Al3Te4 (space group C2/m)
functional: PBEsol
calculated band-gap energy: 0.00 eV

Ba$_2$PPt$_5$ (space group I4mm)
functional: r2SCAN
barium 5p occupation number per atom: 6.0
normalized first moment of the occupied Ba 5p projected density of states about E$_F$: -13.30 eV
platinum 5d occupation number per atom: 9.1
normalized first moment of the occupied Pt 5d projected density of states about E$_F$: -3.02 eV
phosphorus 3p occupation number per atom: 3.7
normalized first moment of the occupied P 3p projected density of states about E$_F$: -5.23 eV

AsBaCd$_2$P (space group P3m1)
functional: r2SCAN+rVV10
electron density-of-states effective mass: 0.43 m_0
N$_c$ at 300 K: 7.2e+18 cm^-3
energy difference between the first and second conduction bands: 0.14 eV
valence-band hole effective mass: 0.38 m_0
hole density-of-states effective mass: 0.75 m_0
300 K effective density of valence-band states N$_V$: 1.6e+19 cm^-3

Pd$_7$V (space group I4/mmm)
functional: r2SCAN
N_3d(E$_F$) of V in states/(eV·V atom): 1.74
N_4d(E$_F$) of Pd in states/(eV·Pd atom): 0.92

cyanochroite (K$_2$Cu(SO$_4$)$_2$·6H$_2$O)
functional: r2SCAN+U
width of the fully spin-polarized energy window below the VBM: 0.30 eV
E$_{CBM}$(opposite spin) − E$_{CBM}$: 2.74 eV

NbVWMo2 (space group P21/m)
functional: r2SCAN
absorptive part of the interband relative permittivity at 3 eV: 20
absorptive part of the interband relative permittivity at 5 eV: 19

BaIr$_2$ (space group P6/mmm)
functional: r2SCAN
shear modulus: 34.3 GPa
Young's modulus: 92.5 GPa
Poisson ratio (ν): 0.35
calculated density: 11.1 g/cc
bulk modulus B: 91.2 GPa
universal elastic anisotropy (A$_U$): 1.2

C$_2$Re$_3$W (space group P6$_3$/mmc)
functional: PBEsol
E$_f$: -0.10 eV/atom

ordered Hf$_{0.5}$Zr$_{0.5}$O$_2$ (space group Cmmm), Al substituting for Hf (AlHf)
functional: r2SCAN with HSE06 band edges
number of unpaired electrons in the +2 charge state: 1
number of unpaired electrons in the +1 charge state: 0.00
number of unpaired electrons in the 0 charge state: 1
number of unpaired electrons in the -1 charge state: 0.00

CaN$_4$NpSr$_2$ (space group Fmm2)
functional: r2SCAN
size of the spin moment per neptunium atom with spin-orbit interaction included: 0.96 μB

CuPd$_5$Zn$_6$ (space group Cmmm)
functional: r2SCAN
real part of the relative permittivity at 633 nm: -8.8
absorptive part ε$_2$ of the complex permittivity for 633 nm light: 8.5

Bi$_2$O$_9$Si$_3$ (space group P6$_3$/m), vacancy on the Bi sublattice (VBi)
functional: r2SCAN with HSE06 band edges
remark: further charges may be stable
charge-state transition level (-1/+1) referenced to the VBM: 0.60 eV
charge-state transition level (-1/+1) under the CBM: 4.49 eV
charge-state transition level (-3/-2) referenced to the VBM: 2.24 eV
charge-state transition level (-3/-2) under the CBM: 2.85 eV